First-principles data

## SrGeRuO5 in C2/c
DFT-r2SCAN results
remark: not an altermagnet
current spin polarization P (maximized over direction): 0.00 %
maximum altermagnetic spin splitting: 0.00 eV
average altermagnetic spin splitting: 0.000 eV

## CsMn2TeF3 in I-4m2, #119
DFT-r2SCAN results
remark: not an altermagnet
current spin polarization P (maximized over direction): 0.00 %
maximum altermagnetic spin splitting: 0.00 eV
average altermagnetic spin splitting: 0.000 eV